First-principles data

With r²SCAN, we obtain for orthorhombic Y4BSe3 (space group Cmmm) a V/N of 23.1 Å³ per atom.